Simulation summary

1. TiMnPt₆ [P4/mmm]: r2SCAN DOS at the Fermi level 0.66 per eV per atom
2. AcCl₃ [P6₃/m]: r2SCAN+rVV10 electric field gradient V_zz at Ac -6.07 ×10²¹ V/m², Ac-site field-gradient asymmetry parameter 0.00, electric field gradient V_zz at Cl -3.38 ×10²¹ V/m², Cl-site field-gradient asymmetry parameter 0.44, absolute value of the nuclear quadrupole coupling constant of chlorine 6.67 MHz, highest nuclear quadrupole resonance frequency of chlorine 3.44 MHz